Calculated properties

## I6LaNa3 (R3)
r2SCAN results
unit cell volume (hexagonal axes): 1228 Å³
number of atoms in the cell: 30
volume per atom: 40.92 Å³

## PdGaF6 (P-1)
PET-MAD-S 1.6 (machine-learned potential) results
unit cell volume: 96.89 Å³
number of atoms in the cell: 8

## NaSe (P-62m)
HSE06 results
unit cell volume: 315.8 Å³
number of atoms in the cell: 12
volume per atom: 26.32 Å³

## ScCoAl2 (Fm-3m)
r2SCAN results
unit cell volume (Z = 4): 235.5 Å³

## InGeSb (Cm)
BEEF-vdW results
unit cell volume (6 atoms): 159.5 Å³

## AlNbO6Sr2 (I4/m)
HSE06 results
remark: doubtful
unit cell volume (Z = 2): 234.5 Å³
volume per atom: 11.73 Å³

## Si2Ta (Fddd)
HSE06 results
unit cell volume: 349.0 Å³
number of formula units Z: 8

## Pb3Se4Zn (Pm-3m)
PBEsol results
unit cell volume: 209.1 Å³
number of formula units Z: 1

## LiP4Zr3 (Pm-3m)
r2SCAN results
unit cell volume (8 atoms): 147.2 Å³

## CaSe6Sr (P-4)
PET-OMat-S (machine-learned potential) results
unit cell volume: 204.0 Å³
number of formula units Z: 1
volume per atom: 25.50 Å³

## half-Heusler FeNiSb
PBEsol results
remark: not the ground state
unit cell volume: 191.3 Å³
number of formula units Z: 4

## Heusler InMgNi2 (Fm-3m)
r2SCAN results
unit cell volume: 228.6 Å³
number of atoms in the cell: 16

## KTlBi2S4 (P2/m)
r2SCAN+rVV10 results
unit cell volume: 214.2 Å³
number of formula units Z: 1
volume per atom: 26.77 Å³

## CaCdCu4O6 (Pmm2)
PET-OMAD-S (machine-learned potential) results
unit cell volume (Z = 1): 143.5 Å³
volume per atom: 11.96 Å³

## CoGe2MnY (I-4m2)
MACE-MPA-0 (machine-learned potential) results
unit cell volume (10 atoms): 166.5 Å³

## Ga2HfZn (C2/m)
PBEsol results
unit cell volume: 127.3 Å³
number of formula units Z: 2

## La4NPS2 (P2/m)
r2SCAN results
unit cell volume (8 atoms): 195.2 Å³

## MoO3 (P63/mcm)
r2SCAN+U results
unit cell volume (24 atoms): 363.8 Å³

## Li2Ga3AlIn2 (Immm)
PBEsol results
unit cell volume: 294.6 Å³
number of atoms in the cell: 16

## Li6O8Zn5 (F222)
r2SCAN results
unit cell volume (76 atoms): 773.7 Å³
volume per atom: 10.18 Å³

## hexagonal Li3P (P6_3/mmc)
PBEsol results
unit cell volume (Z = 2): 117.1 Å³

## Ga3N4Sc (Pm-3m)
SevenNet-l3i5 (machine-learned potential) results
unit cell volume: 83.01 Å³
number of formula units Z: 1

## C3N10Sc6 (C2/m)
r2SCAN results
unit cell volume (Z = 2): 482.2 Å³
volume per atom: 12.69 Å³

## GdPtSbO6 (P312)
r2SCAN results
unit cell volume (9 atoms): 117.5 Å³

## Al (Fm-3m)
PBE results
unit cell volume (4 atoms): 65.80 Å³
volume per atom: 16.45 Å³

## Co4Ge2Mn3 (P-3m1)
PET-OMat-S (machine-learned potential) results
unit cell volume (9 atoms): 106.8 Å³

## D022-TiGa3 (I4/mmm)
PBE results
unit cell volume: 127.4 Å³
number of formula units Z: 2

## NbP4Ta (Cm)
PBEsol results
unit cell volume: 187.1 Å³
number of formula units Z: 2

## AgAlAu6Zn2 (P4mm)
r2SCAN+rVV10 results
unit cell volume: 161.6 Å³
number of formula units Z: 1

## CdGa2N4Si (I-42m)
r2SCAN results
unit cell volume: 185.1 Å³
number of formula units Z: 2

## CuPd4 (I4/m)
r2SCAN results
unit cell volume: 143.5 Å³
number of atoms in the cell: 10

## LaLiS6Si2 (P1)
r2SCAN results
unit cell volume (Z = 1): 227.8 Å³